Computed values

## Mn2Rh3In [Cmmm]
r2SCAN meta-GGA results
nearest-neighbour bond length d(Mn–Rh): 2.63 Å
nearest-neighbour bond length d(Rh–In): 2.68 Å